Calculated properties

Formula, Symmetry, Theory, Result
La2Ag2ZnCd, "P-3m1, no. 164", r2SCAN+rVV10, cell volume (12 atoms) 287.9 Å³
B2NP, "P3m1, no. 156", GGA-PBEsol, cell volume 34.76 Å³; number of formula units Z 1
ε-Au3In, -, GGA-PBE, cell volume 154.7 Å³; number of atoms in the cell 8; volume per atom 19.33 Å³
TiTaC2, "P4/mmm, no. 123", TPSS, cell volume (4 atoms) 42.83 Å³
Ge2HfN4, "P21/m, no. 11", GGA-PBEsol, cell volume 190.4 Å³; number of formula units Z 2
ZrMoN2, "P63/mmc, no. 194", r²SCAN, cell volume 87.20 Å³; number of atoms in the cell 8
Mg2ZnBeTe4, "I-4, no. 82", r²SCAN, cell volume (16 atoms) 470.6 Å³
NbBS, "P-3m1, no. 164", r2SCAN+rVV10, cell volume 84.60 Å³; number of atoms in the cell 6
Cd2MgWO6, "P21/c, no. 14", r²SCAN, cell volume (Z = 2) 229.1 Å³
Na2MgGeO4, "Pc, no. 7", r²SCAN, cell volume 213.4 Å³; number of atoms in the cell 16
Ga4PAs3, Amm2, GFN1-xTB (tight binding), cell volume (16 atoms) 377.7 Å³; volume per atom 23.60 Å³
Co2Be3, "Cmcm, no. 63", r²SCAN, cell volume (20 atoms) 174.4 Å³